{"compound": "WTiO5", "space_group": "Pmn21", "method": "r2SCAN", "volume of the unit cell [Å³]": 184.7, "number of atoms in the cell": 14}
{"compound": "SrMnAs2", "space_group": "P21/m", "method": "r2SCAN", "unit-cell volume [Å³]": 187.6, "number of formula units Z": 2, "volume per atom [Å³]": 23.45}